Calculated properties

Au(111) on top of ZnGeO3(0001) by r2SCAN+rVV10 (remark: this method failed a lab check: work of separation) → W_sep 1.00 J m⁻²
P41212 SiO2(101) on R-3m Sr3V2O8(0001) by r2SCAN+rVV10 → W_sep 2.14 J m⁻², shortest distance across the interface 1.59 Å, potential step due to the interface dipole 5.39 eV
BaMoO3(110) on top of LaH2(110) by r2SCAN+rVV10 → W_sep 2.49 J m⁻², shortest distance across the interface 1.89 Å, ΔΦ (film relative to the substrate) 1.79 eV
Ir(100) on top of AlInAs2(100) [zincblende (110)], lattice match 3 by r2SCAN+rVV10 (remark: this method failed a lab check: work of separation) → W_sep 3.61 J m⁻²